Calculated properties

DFT-PBEsol gives TiSi3O8 (P2/m) a minimum optical phonon frequency ω_min at the Γ point (imaginary modes negative) of 97.24 1/cm, a direction-averaged CLTE at 300 K of 5.376 10⁻⁶/K, a Grüneisen constant γ at 300 K of 1.432, an isobaric heat capacity Cp at T = 300 K of 187.0 J/(mol K) and a 298.15 K entropy of 130.2 J/(mol K).

DFT-r2SCAN gives Ir3Si (I4/mcm) a minimum optical phonon frequency ω_min at the Γ point (imaginary modes negative) of 47.80 1/cm, a direction-averaged CLTE at 300 K of 7.041 10⁻⁶/K, a Grüneisen constant γ at 300 K of 2.442, an isobaric heat capacity Cp at T = 300 K of 95.00 J/(mol K) and a 298.15 K entropy of 127.80 J/(mol K).